C12Cl8N4O2 [C2/m, monoclinic] was studied in TASK, where its calculated energy band gap equals 1.29 eV.
Cs6ICl5 [C2/m, monoclinic] was studied in HSE, where its calculated energy band gap equals 5.42 eV.
Mo2SiO8 [C2, monoclinic] was studied in HSE, where its calculated energy band gap equals 2.81 eV.
Within r²SCAN, PbSnSeS [Pmm2, orthorhombic] is found to have a calculated energy band gap of 0.00 eV.
CrV3S8 [P-6m2, hexagonal] was studied in HSE, where its calculated energy band gap equals 0.00 eV.
Sr3Bi2Se4Te2 [R-3m, rhombohedral] was studied in DD-RSH-CAM+SOC, where its calculated energy band gap equals 0.55 eV.
Within r²SCAN, CaMg2Ge2 [I4/mmm, tetragonal] is found to have a calculated energy band gap of 0.00 eV.
Within r2SCAN+rVV10, Cs2NaTl3I6 [C2/m, monoclinic] is found to have a calculated energy band gap of 3.18 eV.
BaNi2In2 [P4/nmm] was studied in r²SCAN, where its calculated energy band gap equals 0.00 eV.
Within r2SCAN+rVV10, Sr2CaUP4 [P2/m, monoclinic] is found to have a calculated energy band gap of 0.09 eV.
Within HSE, Cd2ZrO4 [P4322] is found to have a calculated energy band gap of 3.38 eV.
Within HSE, Tl5UTe4 [C2/m, monoclinic] is found to have a calculated energy band gap of 0.00 eV.